Mo10TiTa (P-1, triclinic)
functional: PET-MAD-S 1.6 (machine-learned potential)
volume: 15.9 Å³ per atom

Ba2GeTe (Cmcm, orthorhombic)
functional: r²SCAN+rVV10
volume: 38.5 Å³ per atom